Q: What does DFT-HSE06 give for CaMgZn [I4mm] (remark: doubtful: it relaxed to a cell whose proportions differ from the given one's by over 8%)?
A: The cell volume V (6 atoms) is 147.6 Å³.

Task: estimate the DFT-PBE result for Sc5Pt2 [C2/c].
Answer: volume of the unit cell 614.9 Å³, number of formula units Z 4 and volume per atom 21.96 Å³

Q: What does SevenNet-l3i5 (machine-learned potential) give for PtPdNi2SiGe3 [Pm]?
A: The conventional cell volume is 118.9 Å³ and the number of atoms in the cell is 8.

Q: What does DFT-r2SCAN give for V5CrFe4 [P4/mmm] (remark: doubtful)?
A: The conventional cell volume (Z = 1) is 127.7 Å³.

Task: estimate the DFT-r2SCAN result for Sr2MgPt4Si3 [P-4m2].
Answer: unit cell volume 189.1 Å³ and number of atoms in the cell 10

Task: estimate the PET-OMAD-S (machine-learned potential) result for Y3PdPtCd4 [Cm].
Answer: cell volume V 397.1 Å³, number of atoms in the cell 18 and volume per atom 22.06 Å³

Task: estimate the SevenNet-l3i5 (machine-learned potential) result for IrNiGe2 [Pmn2_1].
Answer: unit cell volume 119.1 Å³, number of atoms in the cell 8 and volume per atom 14.88 Å³

Q: What does DFT-r2SCAN give for HfTiN2O [I4mm]?
A: The unit cell volume (10 atoms) is 156.8 Å³.

Q: What does PET-MAD-S 1.6+D3(BJ) (machine-learned potential) give for ordered Al0.25In0.75Sb [P-43m]?
A: The cell volume is 263.9 Å³ and the number of atoms in the cell is 8.

Q: What does PBE+U give for GdAuAl [Pnma]?
A: The cell volume is 258.4 Å³ and the number of atoms in the cell is 12.

Q: What does DFT-r2SCAN give for Rb2K4O3 [Immm]?
A: The cell volume is 412.2 Å³ and the number of formula units Z is 2.

Q: What does r2SCAN+D4 give for LiPt4Te4 [R-3m]?
A: The unit cell volume (hexagonal axes) is 585.1 Å³ and the number of formula units Z is 3.

Task: estimate the DFT-r2SCAN result for Sc6Lu2InS3 [C2/m].
Answer: volume of the conventional unit cell 530.4 Å³ and number of atoms in the cell 24

Task: estimate the DFT-r2SCAN result for SrCdTl [C2/m].
Answer: unit cell volume (Z = 4) 358.0 Å³

Task: estimate the DFT-PBE result for Mg6Zn5In [Imm2].
Answer: cell volume V (24 atoms) 476.6 Å³

Q: What does DFT-r2SCAN give for Ta2S3 [P21/m]?
A: The unit cell volume (Z = 2) is 178.4 Å³.